Computed values

Cu3NiAm4 (Pm, #6)
functional: r2SCAN
Ni magnetic moment: -0.27 Bohr magnetons

hexagonal La2O3 (P-3m1), N on O's site next to Si on La's site
functional: HSE06
remark: N_O–Si_La(+6) may not be converged; shallow levels aren't counted
max. stable charge state: 6 e

CdSiBr6 (R-3, #148)
functional: HSE06
remark: doubtful: it includes the strain energy of another functional's geometry
ΔHf: -0.7 eV atom⁻¹

C24H20N2O12 (P-1, #2)
functional: r2SCAN+rVV10
modulus of rigidity: 9.2 GPa
Young's modulus of elasticity: 24.3 GPa
Poisson's ratio: 0.33
density: 1.65 g/cm^3
incompressibility K: 14.6 GPa
A^U: 13

Ba2MgZn3Al4 (P-4m2)
functional: r2SCAN
Ba 5d partial density of states at the Fermi level per eV per Ba atom: 0.65
Zn 3d partial density of states at the Fermi level per eV per Zn atom: 0.013
Al 3p partial density of states at the Fermi level per eV per Al atom: 0.59

MnFe2P3O12 (C2/c, #15)
functional: r2SCAN+U
rate of change of the band gap with pressure: 68.4 meV/GPa
computed change in band gap per unit volumetric strain: -7.65 eV
computed slope of the minimum direct gap vs. ln(V/V0): -7.54 eV
slope of ln(magnetic moment) vs. ln(volume): 0.14
incompressibility K: 112 GPa

ThNI (P4/nmm, #129), missing N atom (v_N)
functional: r2SCAN+rVV10 with HSE06 band edges
remark: further charges may be stable
(+3/+2) triple donor level above the valence band: 1.07 eV
(+3/+2) triple donor level below the conduction band: 2.64 eV
(+2/+1) double donor level above the valence band: 2.01 eV
(+2/+1) double donor level below the conduction band: 1.71 eV

Na3SbO3 (I-43m, #217), Cl atom occupying an O lattice site (Cl_O), optimal growth conditions for forming the defect
functional: r2SCAN with HSE06 band edges
E_f(q = +1, EF = E_VBM): 0.28 eV
E_f(q = 0, EF = E_VBM): 2.16 eV
E_f(q = -1, EF = E_VBM): 5.10 eV

Zn2NI (Pnma), holes
functional: HSE06+SOC
peak relaxation-time-normalized power factor at 300 K: 18 ×10¹⁰ W/(m K² s)
peak relaxation-time-normalized power factor at 600 K: 28 ×10¹⁰ W/(m K² s)
peak relaxation-time-normalized power factor at 900 K: 30 ×10¹⁰ W/(m K² s)

AlCoV (Cmcm, #63)
functional: r2SCAN
zz component of the V electric-field-gradient tensor in its principal axis system: -3.28 ×10²¹ V/m²
V-site field-gradient asymmetry parameter: 0.14
V NQCC (absolute value): 4.13 MHz
max. NQR freq. (V): 0.883 MHz
zz component of the Co electric-field-gradient tensor in its principal axis system: 3.41 ×10²¹ V/m²
Co-site field-gradient asymmetry parameter: 0.27

Na3SeS2 (21-32) surface (P-62m, #189)
functional: r2SCAN+rVV10
remark: perhaps lowered by a distortion
surface energy per unit area: 0.5 J/m²

amorphous GeSe2
functional: r2SCAN+rVV10
remark: a learned potential made the glass
ε∞: 6.14
ε_static: 8.70

Sn2Al3CoY3 (P-62m, #189)
functional: r2SCAN
elastic stiffness constant C11: 135 GPa
elastic stiffness constant C12: 42.2 GPa
elastic stiffness constant C13: 49.8 GPa
elastic stiffness constant C33: 162 GPa
elastic stiffness constant C44: 84.3 GPa

Cd3Mg3S4Te2 (Cm, #8), In atom occupying a Mg lattice site (In_Mg) (site 1 of 3), sublattice concentration 1/9
functional: PBEsol
substitution energy E_sub: 2.2 eV

hexagonal TaSi2(10-11) on wolframite-type InNbO4(010)
functional: r2SCAN+rVV10 with HSE06 band edges
remark: this method failed a lab check: a barrier's change between two metals on one substrate
Schottky barrier Φn: 0.78 eV
Schottky barrier Φp: 4.09 eV

KrF3 (P21/c)
functional: rVV10
remark: doubtful
directional harmonic mean hole mass ⟨1/mh*⟩⁻¹: 6.047 m₀

PdZrGe (P-6m2, #187)
functional: PET-OMat-S (machine-learned potential)
stiffness matrix element C44: 62.32 GPa
Voigt-Reuss-Hill Poisson ratio ν_VRH: 0.298
aggregate compressional wave velocity VP: 5.156 km s⁻¹
transverse sound velocity vt of the polycrystalline aggregate: 2.764 km s⁻¹
Debye temperature from elastic constants: 354.2 K

Bi2Ir2Y7 (Imm2, #44)
functional: r2SCAN
minimum Y–Ir interatomic distance: 2.87 angstrom
minimum Y–Bi interatomic distance: 3.14 angstrom

TaLaO4 (Pbca, #61)
functional: r2SCAN
computed band gap in the presence of spin-orbit coupling: 3.22 eV

Mg14CuGa (P-6m2)
functional: r2SCAN
electronic DOS at the Fermi energy: 0.29 per eV per atom

Co2B (I4/mcm, #140), double counting: fixed, bands: pbesol, kelvin: 600
functional: PBEsol+DMFT at 600 K with a fixed double counting
smaller of the magnetic-ion shares of the valence and conduction band edge states in DMFT, taken as 0 when no gap exists or a wide band sets it: 0.00 %

Zr3CrSe6 (R-3)
functional: PET-OMat-S (machine-learned potential)
remark: without LO-TO splitting
highest optical phonon frequency at Γ: 255 1/cm

Be2ZnSe3 (Cc, #9), Be antisite on the Zn site (Be_Zn), optimal growth conditions for forming the defect
functional: r2SCAN with HSE06 band edges
midgap formation energy: 0.04 eV

Cu5SiSb (P4/mmm, #123)
functional: r2SCAN
lightness (L*): 69
a* value: -1
CIELAB b*: -14
colour coordinate C* (CIELAB): 14

MoV2Sr3Ge3 (Pmmm, #47)
functional: r2SCAN
density: 4.61 g/cm^3
E_hull (compound itself excluded from the hull): 268 meV atom⁻¹
E_coh: 3.83 eV atom⁻¹
density of states at the Fermi energy: 0.31 per eV per atom

C12H8FeN10 (C2/m), electrons
functional: HSE06+SOC
remark: The electrons are so heavy that they may hop rather than move in bands, which the calculation assumes
thermopower S with 1e+18 carriers/cm³ at 900 K: -767 μV K⁻¹
thermopower S with 1e+19 carriers/cm³ at 900 K: -568 μV K⁻¹
thermopower S with 1e+20 carriers/cm³ at 900 K: -370 μV K⁻¹
thermopower S with 1e+21 carriers/cm³ at 900 K: -166 μV K⁻¹

BiInSe3 (Cmc21)
functional: r2SCAN
remark: signs depend on the cell's orientation
second-order nonlinear coefficient d33: -33.2 pm/V
second-order nonlinear coefficient d32: -17.2 pm/V
second-order nonlinear coefficient d31: 3.03 pm/V

ZnCaGeS4 (I-4, #82)
functional: vdW-DF-cx
effective mass of electrons: 0.45 m₀

LiNbO3-type SnZnO3 (R3c, #161), missing Zn atom (v_Zn)
functional: r2SCAN with HSE06 band edges
remark: further charges may be stable
emission FWHM at 300 K for electron capture in charge state -1: 0.60 eV

kesterite Cu2ZnGeS4 (I-4)
functional: r2SCAN
main Raman peak position: 341 1/cm
area fraction of the most intense Raman line in per cent: 42
Raman efficiency of the strongest peak: 16000 ×10⁻⁹ per cm per sr
combined scattering efficiency of all Raman-active modes: 38000 ×10⁻⁹ per cm per sr
isotropic average of the electronic dielectric tensor: 8.20
lab value: Cu2ZnGeS4 (phase not stated): electronic permittivity 6.3 (Sellmeier extrapolation to infinite wavelength, spectroscopic ellipsometry)

ordered Cs0.5Rb0.5H2As (Pm, #6)
functional: r2SCAN
lowest zone-centre optic mode frequency (negative when imaginary): 14.53 1/cm
ε∞ (isotropic average): 3.081
n∞ (orientational average): 1.755

ordered Mg0.25Cd0.5Zn0.25O (Imma, #74), Al atom occupying a Zn lattice site (Al_Zn), optimal growth conditions for forming the defect
functional: r2SCAN with HSE06 band edges
remark: further charges may be stable
E_f(q = +1, EF = E_VBM): -1.66 eV